CoFe in Imma, (001) surface, 15.9 Å film; PBEsol; magnetic moment per atom: 2.20 μB per atom
sodium lithium copper oxide NaLi2Cu3O6 in C2/m, no. 12; HSE06; magnetic moment per atom: 0.00 μB per atom